We ran DFT-r2SCAN on BaBAsO5 in P3121 and found that its rms displacement along one axis at 298 K (Ba) is 0.090 Å, its rms displacement along one axis at 298 K (B) is 0.081 Å, its rms displacement along one axis at 298 K (As) is 0.080 Å and its rms displacement along one axis at 298 K (O) is 0.113 Å.